Computed values

compound & space group & theory & result \\
\hline
Tl$_4$CdU$_3$O$_{12}$ & Im$\bar{3}$m, cubic & r²SCAN shifted to the HSE06 gap + spin-orbit coupling & lowest photon energy with direct absorption coefficient α$_{dir}$ ≥ 10 μm⁻¹ 3.63 eV; direct absorption coefficient at 589 nm 0.00 per μm; photovoltaic efficiency limit of a 0.5 μm film from direct optical transitions 3.3 % \\
BaCa2RhO5 & Immm & r²SCAN shifted to the HSE06 gap & lowest photon energy with direct absorption coefficient α$_{dir}$ ≥ 10 μm⁻¹ 1.72 eV; photovoltaic efficiency limit of a 0.5 μm film from direct optical transitions 27.7 % \\
Cs$_2$SrGeBr$_6$ & Fm$\bar{3}$m, cubic & r²SCAN+rVV10 shifted to the HSE06 gap & lowest photon energy with direct absorption coefficient α$_{dir}$ ≥ 10 μm⁻¹ 4.30 eV; direct absorption coefficient at 589 nm 0.00 per μm; photovoltaic efficiency limit of a 0.5 μm film from direct optical transitions 0.0 % \\
Fr$_2$AgAlF$_6$ & Fm$\bar{3}$m, cubic & r²SCAN shifted to the HSE06 gap & lowest photon energy with direct absorption coefficient α$_{dir}$ ≥ 10 μm⁻¹ 7.41 eV; direct absorption coefficient at 589 nm 0.00 per μm; photovoltaic efficiency limit of a 0.5 μm film from direct optical transitions 0.0 % \\
ScKFr$_{2}$I$_{6}$ & Fm$\bar{3}$m, No. 225 & r²SCAN+rVV10 shifted to the HSE06 gap & lowest photon energy with direct absorption coefficient α$_{dir}$ ≥ 10 μm⁻¹ 3.92 eV; direct absorption coefficient at 589 nm 0.00 per μm; photovoltaic efficiency limit of a 0.5 μm film from direct optical transitions 0.6 % \\
LiCoC$_4$O$_4$ & P$\bar{4}$3m, cubic & r²SCAN shifted to the HSE06 gap & lowest photon energy with direct absorption coefficient α$_{dir}$ ≥ 10 μm⁻¹ 5.39 eV; direct absorption coefficient at 589 nm 0.00 per μm; photovoltaic efficiency limit of a 0.5 μm film from direct optical transitions 0.0 % \\